Formula  Symmetry  Functional  Result
Sc$_6$Pd$_5$Cu  Immm  r2SCAN  nearest neighbours (Sc–Cu) 2.83 Å; nearest neighbours (Sc–Pd) 2.83 Å
La$_2$CdIn  Fm-3m  r2SCAN  nearest neighbours (La–Cd) 3.42 Å; nearest neighbours (La–In) 3.42 Å
Y$_4$Si$_2$C  C2/m  r2SCAN  nearest neighbours (Si–Si) 2.40 Å; nearest neighbours (Y–C) 2.46 Å
ScMnRuH6  F-43m  r2SCAN  nearest neighbours (Ru–H) 1.69 Å; nearest neighbours (Mn–H) 2.33 Å; nearest neighbours (Sc–H) 2.33 Å
Ba$_4$CrTa$_3$O$_{12}$  Im-3m  r2SCAN+U  nearest neighbours (Ta–O) 2.01 Å; nearest neighbours (Cr–O) 2.05 Å; nearest neighbours (Ba–O) 2.87 Å
C4H8Cl4O2Re  C2/c  r2SCAN+rVV10  nearest neighbours (H–C) 1.09 Å; nearest neighbours (C–O) 1.47 Å; nearest neighbours (Re–O) 1.66 Å; nearest neighbours (Re–Cl) 2.31 Å
K3Na2TeO6  C2/m  r2SCAN  nearest neighbours (Te–O) 1.95 Å; nearest neighbours (Na–O) 2.43 Å; nearest neighbours (K–O) 2.60 Å
AuIn$_7$  Fm-3m  r2SCAN  nearest neighbours (Au–In) 3.27 Å; nearest neighbours (In–In) 3.27 Å
SrZn$_2$In$_2$  I4/mmm  r2SCAN  nearest neighbours (Zn–Zn) 2.46 Å; nearest neighbours (Zn–In) 2.81 Å; nearest neighbours (Sr–Zn) 3.41 Å
Pd$_4$Al$_3$Si  R3  r2SCAN  nearest neighbours (Pd–Si) 2.47 Å; nearest neighbours (Pd–Al) 2.57 Å
KCaBr3  Cmcm  r2SCAN+rVV10  nearest neighbours (Ca–Br) 2.85 Å; nearest neighbours (K–Br) 3.24 Å
Fe5As4  I4/m  r2SCAN  nearest neighbours (Fe–As) 2.39 Å